DFT results

Within DFT-HSE06, FeAlO4 in I41md is found to have a net magnetic moment μ of 0.0 μB per atom. amorphous Hf0.8Si0.2O1.22N0.52 on GaN was studied in dielectric-dependent PBE0 (remark: a learned potential made the glass), where its computed insulator bandgap Eg equals 4.737 eV. RbSnO(AsO4) in Pna21 was studied in DFT-HSE06, where its average volume per atom equals 16 A^3/atom. a (010)-oriented monoclinic Ga2PSb surface in C2/m (3.7 Å slab) was studied in DFT-r2SCAN (remark: doubtful), where its WF equals 4.9 eV. A chemically disordered alloy of GdxY1−xNbO4 (x = 0.875) in C2/c was studied in DFT-r2SCAN, where its mean absolute spin magnetic moment within Gd atomic spheres equals 6.88 μB. Within DFT-r2SCAN, tetragonal intermetallic Rh4Zn in I4/m is found to have a CIE L* of 90, a CIELAB red-green coordinate a* of 0.00, a CIELAB b* (+ yellow, − blue) of 2 and a chroma (C*ab) of 2. trigonal CaYInCl6 (calcium yttrium indium chloride) in P-31c was studied in r2SCAN+rVV10, where its density-of-states mass of conduction electrons equals 3.3 m₀, its electron effective density of states (Nc) at 300 K equals 1.5e+20 cm^-3, its gap to the next-higher conduction band equals 0.00 eV, its hole mass equals 1.1 m₀, its DOS effective mass m*_DOS (holes) equals 1.0 m₀ and its effective DOS Nv (T = 300 K) equals 2.6e+19 cm^-3. Fe10O11F9 in P1 was studied in r2SCAN+U, where its formation energy from the elements equals -2.0 eV atom⁻¹. olivine-type Mg2SnSe4 was studied in r2SCAN+rVV10 shifted to the HSE06 gap, where its computed absorption edge offset above Eg equals 0.05 eV, its energy at which direct absorption first reaches 10 per micrometre equals 3.04 eV, its α_direct at λ = 589 nm equals 0.00 per μm and its ideal solar cell efficiency for a 0.5 μm thick absorber with direct absorption only equals 13.6 %. Within DFT-r2SCAN, Li4AgCl5 in P3m1 is found to have an electron band mass of 0.85 m₀. P-type transport in orthorhombic intermetallic BaCaSn in Pnma was studied in r2SCAN + spin-orbit coupling (remark: The undoped crystal's own electrons and holes change the coefficient by 10 μV/K or more up to 10¹⁹ per cm³ at 600 K and up to 10²⁰ at 900 K, and the second set's often at heavier doping and lower temperature too. Those values, of which some even have their sign reversed, hang on the gap, and on giving electrons and holes the same relaxation time. r2SCAN usually makes a gap too narrow. HSE06 gives these bands a gap of 0.57 eV), where its absolute Seebeck coefficient S(T = 600 K) at doping level N = 1e+18 cm⁻³ equals 50 μV/K, its absolute Seebeck coefficient S(T = 600 K) at doping level N = 1e+19 cm⁻³ equals 425 μV/K, its absolute Seebeck coefficient S(T = 600 K) at doping level N = 1e+20 cm⁻³ equals 251 μV/K and its absolute Seebeck coefficient S(T = 600 K) at doping level N = 1e+21 cm⁻³ equals 90 μV/K. Within DFT-r2SCAN, alpha-PbO2-type germanium oxide (T/K = 300) is found to have a phonon frequency at 50% of cumulative κ_lat (grain size 100 nm) of 153 cm-1 and a phonon frequency at 90% of cumulative κ_lat (grain size 100 nm) of 386 cm-1.